First-principles data

When BaTi4O9 (space group Pmmn) is calculated with HSE06 hybrid DFT, the volume of the conventional unit cell (Z = 2) is 346.4 Å³ and the volume per atom is 12.37 Å³.
When Heusler Ni2VSn (space group No. 225) is calculated with r2SCAN meta-GGA, the volume of the unit cell is 217.9 Å³, the number of formula units Z is 4 and the volume per atom is 13.62 Å³.
When trigonal CdZnSi2O6 (space group No. 156) is calculated with DFT (PBEsol), the cell volume is 102.9 Å³ and the number of formula units Z is 1.
We ran PET-MAD-S 1.6 (machine-learned potential) on tetragonal AgBiF4 (space group No. 109) and found that its cell volume is 439.2 Å³ and its number of formula units Z is 4.
We ran r2SCAN meta-GGA on tetragonal Na2HfReO6 (space group No. 87) and found that its unit cell volume is 238.8 Å³ and its number of formula units Z is 2.
We ran r²SCAN+D4 on tetragonal CHN and found that its cell volume V is 76.12 Å³ and its number of atoms in the cell is 6.
We ran r2SCAN meta-GGA on In5GaN3Sb3 (space group P3m1) and found that its cell volume V (Z = 1) is 259.0 Å³ and its volume per atom is 21.59 Å³.
We ran r2SCAN meta-GGA on antiperovskite Mn3PdN (space group No. 221) (remark: not the ground state; doubtful) and found that its cell volume V (Z = 1) is 63.99 Å³.
We ran r²SCAN+rVV10 on triclinic BaAg2OsCl8 (space group No. 2) and found that its volume of the unit cell is 294.0 Å³ and its number of atoms in the cell is 12.
We ran r2SCAN meta-GGA on Ta3W3Al2 (space group R32) and found that its unit cell volume (hexagonal axes, Z = 3) is 392.2 Å³ and its volume per atom is 16.34 Å³.
When rhombohedral CuCrNI (space group No. 160) is calculated with DFT-LDA (remark: not the ground state), the volume of the unit cell (hexagonal axes) is 200.7 Å³ and the number of atoms in the cell is 12.
When tetragonal NbPd2Al (space group No. 123) is calculated with r2SCAN meta-GGA, the volume of the conventional unit cell is 60.32 Å³ and the number of atoms in the cell is 4.
We ran DFT (PBEsol) on trigonal Cd3Mg5S6Se2 (space group No. 156) and found that its conventional cell volume (16 atoms) is 387.2 Å³.
When trigonal MgTlO6Br (space group No. 149) is calculated with SevenNet-0 (machine-learned potential), the volume of the conventional unit cell is 111.6 Å³ and the number of formula units Z is 1.
We ran r2SCAN meta-GGA on tetragonal MnIrAl (space group No. 139) and found that its cell volume is 333.4 Å³, its number of formula units Z is 8 and its volume per atom is 13.89 Å³.
When hexagonal MoRu3 (space group No. 187) is calculated with DFT-LDA, the cell volume (Z = 1) is 54.28 Å³ and the volume per atom is 13.57 Å³.
We ran DFT (PBE) on orthorhombic ordered Ta0.25Nb0.75Bi (space group No. 25) and found that its unit cell volume is 185.5 Å³ and its number of atoms in the cell is 8.
When trigonal ordered Cd0.5Zn0.5Se (space group No. 156) is calculated with optB88-vdW, the cell volume V is 108.2 Å³, the number of atoms in the cell is 4 and the volume per atom is 27.05 Å³.
We ran r²SCAN+rVV10 on Rb2NaPbCl5 (space group Cmc21) and found that its cell volume V (36 atoms) is 1075 Å³.
We ran GAM on tetragonal Co2AlGe (space group No. 123) and found that its volume of the conventional unit cell is 46.32 Å³ and its number of atoms in the cell is 4.
When rhombohedral MoSTe (space group No. 160) is calculated with PBE+D3(BJ), the conventional cell volume (hexagonal axes) is 181.2 Å³ and the number of formula units Z is 3.
When tetragonal ZnGdPtGe2 (space group No. 119) is calculated with r2SCAN meta-GGA, the volume of the unit cell is 181.7 Å³, the number of atoms in the cell is 10 and the volume per atom is 18.17 Å³.
When CsAuTe (space group Pmma) is calculated with r²SCAN+rVV10, the cell volume V is 233.3 Å³, the number of formula units Z is 2 and the volume per atom is 38.89 Å³.
When orthorhombic W2MoPt (space group No. 47) is calculated with r²SCAN+rVV10, the unit cell volume is 62.14 Å³, the number of formula units Z is 1 and the volume per atom is 15.53 Å³.